SrLaO2At (P21/m, monoclinic) by r2SCAN+rVV10 => electron density of states mass 0.33 m_e, effective density of conduction states at 300 K 4.8e+18 per cm³, distance to the next conduction band 0.96 eV, hole mass 1.8 m_e, hole density of states mass 5.3 m_e, effective density of valence states at 300 K 3.1e+20 per cm³
Mo2C (010) (Pbcn)/CaGe2O5 (010) (P-1) by r2SCAN+rVV10 (remark: this method failed a lab check: work of separation) => work of separation 2.25 J/m²